DFT results

hexagonal RhPdAs in P-62m | DFT-PBE | density ρ: 10.36 g/cm3 | energy relative to the most stable decomposition products: -28 meV atom⁻¹ | cohesion energy: 4.58 eV per atom | density of states at the Fermi level: 0.26 per eV per atom
tetragonal ordered Sc0.5Al0.5N in P-4m2 | DFT-PBEsol | density ρ: 3.372 g/cm3 | average distance from each atom to its closest neighbor: 1.967 Å | cell length a: 3.254 Å | unit-cell edge length c: 4.649 Å | mean Sc-site bond distance (CN = 4): 2.071 Å
orthorhombic CsEuCl3 in Pnma | r²SCAN+rVV10 | density ρ: 3.82 g/cm3 | energy relative to the most stable decomposition products: 4 meV atom⁻¹ | cohesion energy: 4.06 eV per atom
K2UTaO6 in Fm-3m | DFT (r2SCAN) | density ρ: 6.89 g/cm3 | energy relative to the most stable decomposition products: 10 meV atom⁻¹ | cohesion energy: 6.27 eV per atom
hexagonal NdBeSi in P63/mmc | DFT (r2SCAN) | density ρ: 5.20 g/cm3 | energy relative to the most stable decomposition products: -38 meV atom⁻¹ | density of states at the Fermi level: 0.51 per eV per atom
tetragonal LaRh2B2 in I4/mmm | DFT (r2SCAN) | density ρ: 7.93 g/cm3 | cohesion energy: 6.16 eV per atom | density of states at the Fermi level: 0.30 per eV per atom
cubic Th3Sc in Pm-3m | DFT (r2SCAN) | density ρ: 10.04 g/cm3 | cohesion energy: 5.40 eV per atom | density of states at the Fermi level: 1.369 per eV per atom
LuSBr in Pbcn | r²SCAN+D4 | density ρ: 4.94 g/cm3 [expt.: LuSBr (FeOCl type, Pmmn): density 5.67 g/cm³ (X-ray density)]